We ran r2SCAN+rVV10 on MgIn2GeN4 (I-42m, #121) and found that its unit cell volume (Z = 2) is 216.0 Å³. When Cu2NiAl3 (P4/mmm, #123) is calculated with PET-OMat-S (machine-learned potential), the cell volume is 76.59 Å³ and the number of formula units Z is 1. When Sr3ZrTi2O9 (P-3m1) is calculated with SevenNet-0 (machine-learned potential), the unit cell volume (15 atoms) is 196.0 Å³. When K3SrNb2Mo2O12 (C2/c) is calculated with r2SCAN, the volume of the conventional unit cell is 1002 Å³ and the number of formula units Z is 4. When H3BOF4 (P-1, #2) is calculated with PET-OMAD-S+D3(BJ) (machine-learned potential), the unit-cell volume is 171.2 Å³ and the number of formula units Z is 2. When Hf7ZrAl4 (Cm, #8) is calculated with PBEsol, the unit cell volume is 477.0 Å³ and the number of formula units Z is 2. When ZnSe (P4/nmm, #129) is calculated with PBEsol+D3(BJ), the volume of the conventional unit cell (4 atoms) is 79.79 Å³. When BaSrIn (F-43m, #216) is calculated with HSE06, the unit-cell volume (Z = 4) is 578.0 Å³. We ran r2SCAN on half-Heusler HfNiPb and found that its unit cell volume is 233.9 Å³ and its number of formula units Z is 4. We ran PET-MAD-S 1.6 (machine-learned potential) on Cd2ZnTe3 (P3m1) and found that its unit cell volume (6 atoms) is 197.3 Å³ and its volume per atom is 32.89 Å³. When LiCoAsO4 (C2, #5) is calculated with r2SCAN+U, the cell volume (Z = 16) is 1112 Å³. We ran SevenNet-l3i5 (machine-learned potential) on Cs3Bi2Br9 perovskite and found that its cell volume (Z = 1) is 593.2 Å³.